DFT results

a (001)-oriented Hf2Sb surface (I4/mmm, tetragonal) (18.9 Å thin film) was studied in LDA (remark: doubtful: it includes the strain energy of another functional's geometry), where its surface energy equals 2.6 J/m².
a (101)-oriented LaCuSb2 surface (I4/mmm, tetragonal) was studied in r2SCAN, where its work function equals 4.3 eV.
Mg7Zr2 (P-31m, trigonal) was studied in r2SCAN, where its mean Bader charge (Mg) equals 0.65 e and its mean Bader charge (Zr) equals -2.27 e.
Within r2SCAN with HSE06's shift, non-crystalline Si0.24Ta0.19Al0.06Te0.51O2.065 (remark: a learned potential made the glass) is found to have a calculated Tauc gap of 3.885 eV and a refractive index at 633 nm of 1.944.
BaTeSe2 (P4mm, tetragonal) ((001)-plane biaxial strain: +2%) was studied in HSE03 (remark: doubtful: the k-mesh, or the interpolation on it, may be too coarse), where its density of states within about 0.2 eV of the Fermi level equals 0.212 states/eV per atom.
Within HSE06, tetragonal VIr is found to have an elastic Debye temperature of 417.6 K.
Within r2SCAN+U and HSE06, Ag2NiF4 (Pbam, orthorhombic) is found to have a static dielectric constant of 8.
Within r2SCAN with HSE06 band edges, a F_{S} center in Cd3BeS4 (I-42m, tetragonal) (remark: further charges may be stable) is found to have a transition level above valence band (+1/-1) of 1.92 eV and a transition level below conduction band (+1/-1) of 0.79 eV.